Computed values

Hf2ZrTiN4 [I-4m2] by r2SCAN meta-GGA => unit cell volume 180.5 Å³, number of atoms in the cell 16
Sr2CN2F2 [P-3m1] by r2SCAN meta-GGA => conventional cell volume (7 atoms) 117.7 Å³, volume per atom 16.81 Å³
NaLi2MoO4 [I-4] by DFT (PBEsol) => volume of the unit cell (Z = 2) 198.5 Å³
Al4Si7P5 [P-4m2] by r2SCAN meta-GGA => cell volume V 321.0 Å³, number of formula units Z 1